Calculated properties

Crystal & Space group & Method & Result \\
\hline
TiSiO₄ (titanium orthosilicate) & I-4m2 & HSE06+BSE & ground-state direct-exciton binding energy 2.324 eV; lowest bright exciton energy 3.745 eV; n(589 nm) with excitonic effects 1.655 \\
KYF₄ (potassium yttrium tetrafluoride) & P4/mmm & G0W0+BSE & ground-state direct-exciton binding energy 2.099 eV; lowest bright exciton energy 8.929 eV; n(589 nm) with excitonic effects 1.521 \\
CaZn₂H₃O₃F₃ & Cm & HSE06+BSE & ground-state direct-exciton binding energy 0.927 eV; lowest bright exciton energy 4.679 eV; n(589 nm) with excitonic effects 1.642 \\
BiFeO3 & P4mm & HSE06+BSE & ground-state direct-exciton binding energy 0.382 eV \\